First-principles data

When RhCu3Al8 (C2) is calculated with DFT-PBEsol, the conventional cell volume (Z = 2) is 352.6 Å³.
When Co2Pt2PbGe (P-6m2) is calculated with MACE-MPA-0 (machine-learned potential), the unit cell volume is 96.55 Å³, the number of atoms in the cell is 6 and the volume per atom is 16.09 Å³.
We ran r²SCAN+D3(BJ) on BaSr5Si2O10 (Fmm2) and found that its volume of the conventional unit cell is 1046 Å³ and its number of formula units Z is 4.
We ran PET-OMAD-S (machine-learned potential) on MoO3 (Pbcm) and found that its volume of the unit cell (16 atoms) is 224.6 Å³.
We ran DFT-PBEsol on RbNaLi2Te2 (P4mm) and found that its cell volume is 175.8 Å³ and its number of formula units Z is 1.
We ran MACE-MPA-0 (machine-learned potential) on MgYAu2 (P63/mmc) and found that its volume of the unit cell is 173.9 Å³ and its number of atoms in the cell is 8.
When ferroelectric LiTaO3 is calculated with PET-OMat-S (machine-learned potential), the volume of the unit cell (hexagonal axes) is 324.6 Å³ and the number of formula units Z is 6.
We ran DFT (r2SCAN) on CsVWO6 (P41) and found that its unit cell volume is 532.8 Å³ and its number of atoms in the cell is 36.
When NaBa2BiO (P4/mmm) is calculated with r²SCAN+rVV10, the unit cell volume (Z = 1) is 144.5 Å³.
We ran DFT (r2SCAN) on NbF4 (I4/mmm) and found that its unit cell volume is 136.2 Å³, its number of formula units Z is 2 and its volume per atom is 13.62 Å³.
We ran r²SCAN+D4 on (C16H17ONSe)(C16H17O2N) (P1) and found that its unit cell volume is 649.4 Å³ and its number of formula units Z is 1.
We ran DFT (r2SCAN) on KCuMn3S4 (Cmme) and found that its unit-cell volume (Z = 4) is 847.1 Å³.
When IrNiGeSi (Pmn21) is calculated with MACE-MPA-0 (machine-learned potential), the cell volume (Z = 2) is 113.3 Å³.
When Ti2SiP (P21/m) is calculated with DFT (r2SCAN), the volume of the conventional unit cell is 121.5 Å³ and the number of atoms in the cell is 8.
We ran PBE+D3(BJ) on Mg6SiSnGe (Imm2) and found that its cell volume V (Z = 2) is 404.4 Å³ and its volume per atom is 22.47 Å³.
We ran r²SCAN+rVV10 on wulfenite (PbMoO4) and found that its cell volume (Z = 4) is 352.6 Å³.
When chalcopyrite MgSiN2 is calculated with DFT-PBE, the volume of the unit cell is 173.1 Å³, the number of atoms in the cell is 16 and the volume per atom is 10.82 Å³.
When Y3Pd2Sn4 (C2/m) is calculated with DFT (r2SCAN), the unit cell volume is 431.5 Å³ and the number of atoms in the cell is 18.
When Ba4H4IBr3 (I4mm) is calculated with DFT (r2SCAN), the unit-cell volume (Z = 2) is 637.0 Å³.
When BaCa7Mn15BeP16 (Cm) is calculated with DFT (r2SCAN), the unit cell volume (80 atoms) is 1576 Å³.
We ran MACE-MPA-0 (machine-learned potential) on T′-La2CuO4 (I4/mmm) and found that its unit cell volume is 205.4 Å³ and its number of atoms in the cell is 14.
When Bi2S2Se (Immm) is calculated with DFT-PBEsol, the unit cell volume (10 atoms) is 294.6 Å³.
When LuCoSi (P4/nmm) is calculated with DFT (r2SCAN), the unit cell volume is 97.22 Å³, the number of atoms in the cell is 6 and the volume per atom is 16.20 Å³.
We ran r²SCAN+U+rVV10 on NaMnF4 (C2/m) and found that its volume of the unit cell is 151.8 Å³ and its number of atoms in the cell is 12.
When CoPd3 (I4/mmm) is calculated with DFT (r2SCAN), the cell volume (Z = 2) is 113.6 Å³.
When CuSbN2 (I-42d) is calculated with hybrid DFT (HSE06), the unit-cell volume is 214.0 Å³ and the number of formula units Z is 4.
We ran PET-OMAD-S (machine-learned potential) on InGaS3 (R3c) and found that its cell volume (hexagonal axes, 30 atoms) is 597.3 Å³.
When Li2MgCl2Br2 (Cmmm) is calculated with hybrid DFT (HSE06), the unit-cell volume is 302.4 Å³ and the number of formula units Z is 2.
When Mg6Cu2Zn (Immm) is calculated with DFT (r2SCAN), the unit cell volume is 668.5 Å³ and the number of atoms in the cell is 36.
When Cr3Ni5 (Cmmm) is calculated with DFT (r2SCAN), the conventional cell volume (Z = 2) is 181.6 Å³.
When SiGe (P63/mmc) is calculated with MACE-MPA-0 (machine-learned potential), the unit cell volume (4 atoms) is 73.51 Å³.
When Ba2SrZr3O9 (Cmmm) is calculated with MACE-MPA-0 (machine-learned potential), the unit cell volume is 456.1 Å³ and the number of atoms in the cell is 30.